Simulation summary

Mg$_3$B$_7$O$_{13}$F boracite | DFT-r2SCAN | elastic stiffness constant C$_{11}$ 306 GPa | elastic stiffness constant C$_{12}$ 85.1 GPa | elastic stiffness constant C$_{13}$ 66.7 GPa | elastic stiffness constant C$_{33}$ 231 GPa | elastic stiffness constant C$_{44}$ 96.7 GPa | elastic stiffness constant C$_{14}$ -8.2 GPa
YOF in #14, yttrium self-interstitial (Y$_{\mathrm{i}}$), in the growth regime where the defect forms most readily | r2SCAN with HSE06 band edges (remark: further charges may be stable) | defect formation enthalpy with the Fermi energy at midgap 1.68 eV
NaSb$_3$F$_{10}$ in #173, recoil-free γ-ray resonance absorption by antimony-121 | DFT-r2SCAN | isomer shift at Sb nuclei (InSb standard) -6.39 mm/s | e²qQ for Sb 15.84 mm/s | Sb-site V$_{zz}$ -36.1 ×10²¹ V/m² | asymmetry parameter of the electric field gradient at Sb 0.02
tungsten oxide (WO$_3$) in #221, hole-type charge carriers | HSE06 + SOC | absolute Seebeck coefficient S(T = 900 K) at doping level N = 1e+18 cm⁻³ 848 μV/K | absolute Seebeck coefficient S(T = 900 K) at doping level N = 1e+19 cm⁻³ 658 μV/K | absolute Seebeck coefficient S(T = 900 K) at doping level N = 1e+20 cm⁻³ 460 μV/K | absolute Seebeck coefficient S(T = 900 K) at doping level N = 1e+21 cm⁻³ 262 μV/K
scandium titanium nitride (ScTi$_5$N$_4$) in #12 | DFT-r2SCAN | plasma frequency ω$_p$ 3.03 eV | RMS Fermi velocity 3.21 ×10⁵ m/s | electrical resistivity times electron MFP 18.0 ×10⁻¹⁶ Ω m² | lowest free-carrier plasma energy 2.21 eV | maximum Drude plasma frequency 3.92 eV | ρλ product along the best axis 10.7 ×10⁻¹⁶ Ω m²
(001)-oriented Ni$_2$SeTe$_2$ surface in #2, slab thickness = 14.9 Å | r2SCAN+rVV10 (remark: doubtful: it includes the strain energy of another functional's geometry) | γ$_{surf}$ 0.39 J/m²
Dy$_2$B$_4$C in #71 | DFT-r2SCAN | C$_{abs}$/V of a small sphere in water (400–700 nm) 21 μm²/μm³ | C$_{abs}$/V of a small sphere in water (700–1350 nm) 7.4 μm²/μm³
Zn$_2$SiO$_4$ phase II, temperature: 300 | DFT-r2SCAN | lattice thermal conductivity along the c axis at 300 K (BTE, r2SCAN) 11.02 W/mK
Pd$_8$Sb$_2$Se in #12, recoil-free γ-ray resonance absorption by antimony-121 | DFT-r2SCAN | isomer shift at Sb nuclei (InSb standard) 1.81 mm/s | e²qQ for Sb -1.54 mm/s | Sb-site V$_{zz}$ 3.50 ×10²¹ V/m² | asymmetry parameter of the electric field gradient at Sb 0.33
SrCu7O12 in Im-3 | DFT-r2SCAN | Fermi-level DOS projected onto Sr 4d orbitals (per eV per Sr atom) 0.016 | Fermi-level DOS projected onto Cu 3d orbitals (per eV per Cu atom) 0.33 | Fermi-level DOS projected onto O 2p orbitals (per eV per O atom) 0.46
AlPoCl in #58 | DFT-HSE06 | calculated minimum direct band gap 3.03 eV | calculated band gap with SOC 2.39 eV | calculated lowest direct energy gap with spin–orbit effects 2.39 eV
Cd$_8$S$_6$SeTe in #160, +2% [0001] uniaxial strain, lateral dimensions fixed | PET-OMAD-S (machine-learned potential) | softest optical mode frequency at q = 0 (negative if unstable) 18.36 cm^-1
YAg in Pnma | DFT-r2SCAN | interband contribution to ε$_2$ at 3 eV 8.0 | interband contribution to ε$_2$ at 5 eV 3.7
Ca$_3$ZnGe$_5$O$_{14}$ in #150 | DFT-r2SCAN | bulk/shear modulus ratio 2.84 | v$_l$ 5.79 km/s | shear sound velocity 2.84 km/s | Debye velocity 3.19 km/s | Θ$_D$ 411 K | minimum lattice thermal conductivity κ$_{min}$ 1.2 W/mK
cadmium zinc selenide (CdZnSe$_2$) in #122, zinc vacancy (VZn) | r2SCAN+rVV10 with HSE06 band edges (remark: further charges may be stable) | emission bandwidth at 300 K for electron capture by a center of charge -1 0.34 eV
USbS$_4$ in #12 | r2SCAN+rVV10 | U 6d PDOS per atom integrated over occupied states 2.6 | U 5f PDOS per atom integrated over occupied states 2.8 | uranium 5f band centre (filled states only, valence band top at zero) -1.02 eV | Sb 5s PDOS per atom integrated over occupied states 1.9 | antimony 5s band centre (filled states only, valence band top at zero) -7.65 eV | Sb 5p PDOS per atom integrated over occupied states 2.2
strontium plutonium sulfide (Sr$_2$PuS$_4$) in #55 | r2SCAN+rVV10 | magnetic moment at the Pu site 4.03 μ_B
intermetallic Zr$_6$Al$_7$ in #166 | DFT-r2SCAN (remark: metallic, and in good metals electrons carry most of the heat) | bulk/shear modulus ratio 1.28 | v$_l$ 6.86 km/s | shear sound velocity 4.24 km/s | Debye velocity 4.67 km/s | Θ$_D$ 524 K | minimum lattice thermal conductivity κ$_{min}$ 1.2 W/mK
Zn$_5$TeSe$_4$ in #119, vanadium on the zinc site, crystallographic site 4e at (0, 0, 0.19), synthesis conditions most favoring the defect | r2SCAN with HSE06 band edges | defect formation enthalpy with the Fermi energy at midgap 1.15 eV
Nb3Sb2Te5 in I-43m | DFT-r2SCAN | high-frequency dielectric constant ε$_∞$ 21.6 | lattice contribution to the permittivity ε$_{latt}$ 2.58 | refractive index n 4.65 | Δn 0.000 | optical reflectivity at photon energies below E$_g$ 0.417 | α$_e$ 50.4 Å³ per formula unit
cesium rubidium calcium chloride (CsRb$_2$CaCl$_5$) in #71 | r2SCAN+rVV10 | effective mass of electrons 0.49 m₀
MgTe/CdTe on a (110) CdTe substrate | HSE06 + SOC | conduction band offset ΔE$_c$ (positive if lower in MgTe) -0.955 eV | valence band offset ΔE$_v$ (positive if lower in CdTe) -0.670 eV | calculated energy gap of MgTe 2.891 eV | calculated energy gap of CdTe 1.266 eV
orthorhombic Bi$_2$SiO$_5$ in #36, Bi 4f level, reference: bismuth, in space group 166 | DFT-r2SCAN | E$_B$ referred to the valence-band maximum (VBM) 157.18 eV | BE shift 0.18 eV | core-level binding energy shift due to initial-state effects -1.23 eV | final-state contribution to the CLS 1.41 eV
HgSc(CO3)2 in P-1, No. 2 | DFT-r2SCAN | avg. Bader charge (Hg) 0.71 e | avg. Bader charge (Sc) 2.21 e | avg. Bader charge (C) 2.40 e | avg. Bader charge (O) -1.29 e